| Formula | Symmetry | Functional | Result |
|---|---|---|---|
| NaSi2P3 | Cc | r2SCAN+rVV10 | unit cell volume (24 atoms) 485.3 Å³; volume per atom 20.22 Å³ |
| YbIn₂O₄ | C2/m | DFT (r2SCAN) | volume of the unit cell 202.4 Å³; number of atoms in the cell 14 |
| Nb₂Mo₃ | R-3m | DFT (PBEsol) | unit cell volume (hexagonal axes) 241.4 Å³; number of atoms in the cell 15 |
| RbGaGe₄Se₁₀ | Pc | r2SCAN+rVV10 | unit-cell volume (32 atoms) 985.3 Å³ |
| Rb₂NaZnF₆ | Fm-3m | rMS-RPBEl | unit cell volume 674.5 Å³; number of atoms in the cell 40 |
| MoW4Al | C2/m | EAM (force field) | unit cell volume (Z = 2) 195.0 Å³; volume per atom 16.25 Å³ |
| InGaPSb | R3m | PET-OMat-S (machine-learned potential) | volume of the unit cell (hexagonal axes) 337.7 Å³; number of formula units Z 3 |
| TiNb₅Ge₃ | R3 | DFT (PBEsol) | unit-cell volume (hexagonal axes, Z = 3) 475.6 Å³; volume per atom 17.62 Å³ |
| Ba2SrTl3S3Cl3 | Cm | rVV10 | cell volume (Z = 2) 786.4 Å³ |
| W11MoO36 | Pmmm | DFT (r2SCAN) | cell volume V 716.6 Å³; number of formula units Z 1 |
| β-tin silicon | - | r2SCAN+rVV10 | cell volume V 60.69 Å³; number of atoms in the cell 4 |
| SnGe₃ | P-4m2 | MACE-MPA-0 (machine-learned potential) | unit cell volume 104.3 Å³; number of atoms in the cell 4; volume per atom 26.06 Å³ |